DFT results

Calculations on Co at an interstitial site (Co_i) in monoclinic BeAl2SiN4 (space group Pc) with the study of a defect (r2SCAN, against HSE06's band edges) yield a defect's formation energy in mid-gap, under the growth that favours it of 5.76 eV and a mid-gap cost of interstitial Co from its element of 5.76 eV.

Calculations on a Ti substitutional on Sn (Ti_Sn) in tetragonal MgBeSn2As4 (space group I-4) with the study of a defect (r2SCAN+rVV10, against HSE06's band edges) yield a defect's formation energy in mid-gap, under the growth that favours it of 1.43 eV and a defect's formation energy in mid-gap on its cheapest site, under the growth that favours it of 1.43 eV.

Calculations on Br at an interstitial site (Br_i) in monoclinic LaAl3O6 (space group C2/c) with the study of a defect (r2SCAN, against HSE06's band edges) yield a defect's formation energy in mid-gap, under the growth that favours it of 2.45 eV and an interstitial's formation energy in mid-gap, from its element of 1.37 eV.

Calculations on an Al substitutional on Zn (Al_Zn) in monoclinic Mg2Cd5Zn2S9 (space group C2) with the study of a defect (r2SCAN+rVV10, against HSE06's band edges) yield a defect's formation energy in mid-gap, under the growth that favours it of -0.62 eV.

With the study of a defect (r2SCAN, against HSE06's band edges), we obtain for interstitial H in BePo (space group F-43m) a defect's formation energy in mid-gap, under the growth that favours it of 1.37 eV.

With the study of a defect (r2SCAN, against HSE06's band edges), we obtain for H at an interstitial site (H_i) in monoclinic Ga3Al4SbAs6 (space group C2) a defect's formation energy in mid-gap, under the growth that favours it of 1.65 eV.

With the study of a defect (r2SCAN, against HSE06's band edges), we obtain for a Mo substitutional on Cu (Mo_Cu) in monoclinic Cu2HgGeTeS3 (space group Cm) a defect's formation energy in mid-gap, under the growth that favours it of 2.79 eV.

With the study of a defect (r2SCAN, against HSE06's band edges), we obtain for Sc at an interstitial site (Sc_i) in hexagonal BiTa7O19 (space group P-6c2) a defect's formation energy in mid-gap, under the growth that favours it of -0.77 eV and an interstitial's formation energy in mid-gap, from its element of -6.84 eV.

Calculations on Na at an interstitial site (Na_i) in beta-ZnP2 with the study of a defect (r2SCAN, against HSE06's band edges) yield a defect's formation energy in mid-gap, under the growth that favours it of 0.83 eV.

Calculations on H at an interstitial site (H_i) in hexagonal InAlTe2 (space group P63mc) with the study of a defect (r2SCAN+rVV10, against HSE06's band edges) yield a defect's formation energy in mid-gap, under the growth that favours it of 0.94 eV.

With the study of a defect (r2SCAN+rVV10, against HSE06's band edges), we obtain for Ni at an interstitial site (Ni_i) in trigonal Bi4GeSe7 (space group P-3m1) a defect's formation energy in mid-gap, under the growth that favours it of 0.94 eV and an interstitial's formation energy in mid-gap, from its element of 0.38 eV.

With the study of a defect (r2SCAN, against HSE06's band edges), we obtain for interstitial O in Ca11Al14O32 (space group C2) a defect's formation energy in mid-gap, under the growth that favours it of 1.47 eV and an interstitial's formation energy in mid-gap, from its element of 0.37 eV.

Calculations on a P substitutional on Si (P_Si) in orthorhombic SiSe2 (space group Ibam) with the study of a defect (r2SCAN+rVV10, against HSE06's band edges) yield a defect's formation energy in mid-gap, under the growth that favours it of 0.90 eV.

Calculations on a Co substitutional on Ni (Co_Ni) in O1-NiO2 (space group P-3m1) with the study of a defect (r2SCAN+rVV10, against HSE06's band edges) yield a defect's formation energy in mid-gap, under the growth that favours it of 0.29 eV.

Calculations on C at an interstitial site (C_i) in monoclinic SbAs3Te6 (space group P21/m) with the study of a defect (r2SCAN+rVV10, against HSE06's band edges) yield a defect's formation energy in mid-gap, under the growth that favours it of 3.37 eV and an interstitial's formation energy in mid-gap, from its element of 3.37 eV.

Calculations on a Se substitutional on Br (Se_Br) in monoclinic Tl2ThBr6 (space group P21/c) with the study of a defect (r2SCAN+rVV10, against HSE06's band edges) yield a defect's formation energy in mid-gap, under the growth that favours it of 0.57 eV.

Calculations on Li at an interstitial site (Li_i) in trigonal GeSi7O16 (space group P3121) with the study of a defect (r2SCAN, against HSE06's band edges, with one trapped carrier's self-interaction removed) yield a defect's formation energy in mid-gap, under the growth that favours it of 0.15 eV and a mid-gap cost of interstitial Li from its element of -2.17 eV.

With the study of a defect (r2SCAN, against HSE06's band edges), we obtain for a Cr substitutional on Al (Cr_Al) in tetragonal Al2GeTe (space group I-42d) a defect's formation energy in mid-gap, under the growth that favours it of 2.28 eV.